Computed values

When Cu3 S4 Sb1 [P$\bar{4}$3m, No. 215] is calculated with PBEsol, the volume of the unit cell is 151.7 Å³ and the number of atoms in the cell is 8.

When Pt1 S8 Zr3 [R$\bar{3}$m, No. 166] is calculated with PET-OMat-S (machine-learned potential), the volume of the unit cell (hexagonal axes) is 815.8 Å³, the number of formula units Z is 3 and the volume per atom is 22.66 Å³.

When Cd1 O2 Sn1 [P4mm, No. 99] is calculated with PBE+D3(BJ), the volume of the unit cell (4 atoms) is 68.09 Å³.

We ran r2SCAN+rVV10 on In1 O8 Rb1 W2 [P2/c, No. 13] and found that its volume of the unit cell (Z = 2) is 331.0 Å³.

When plutonium dodecaboride (PuB$_{12}$) [Fm$\bar{3}$m, No. 225] is calculated with MACE-MPA-0 (machine-learned potential), the volume of the unit cell is 420.6 Å³, the number of atoms in the cell is 52 and the volume per atom is 8.089 Å³.

We ran r2SCAN on Ca1 Cu1 Ni1 Te3 [P3, No. 143] and found that its volume of the unit cell is 1980 Å³ and its number of formula units Z is 13.

When PaSe [C2/m] is calculated with r2SCAN, the volume of the unit cell (4 atoms) is 97.48 Å³ and the volume per atom is 24.37 Å³.

When Ge1 Se4 Sn1 [P$\bar{4}$2c, No. 112] is calculated with PET-OMat-S (machine-learned potential), the volume of the unit cell is 369.8 Å³ and the number of formula units Z is 2.

We ran r2SCAN on Pt5Se4 [I4/m] and found that its volume of the unit cell is 372.4 Å³ and its number of formula units Z is 2.

When palladium silicide (Pd$_2$Si) [I4/mmm, No. 139] is calculated with r2SCAN, the volume of the unit cell is 91.86 Å³, the number of atoms in the cell is 6 and the volume per atom is 15.31 Å³.

When Ir1 Se4 Sn1 [C2/m, No. 12] is calculated with rVV10, the volume of the unit cell is 292.3 Å³ and the number of atoms in the cell is 12.

We ran r2SCAN+rVV10 on C9 Ca1 Na1 [P$\bar{3}$m1, No. 164] and found that its volume of the unit cell (22 atoms) is 266.9 Å³.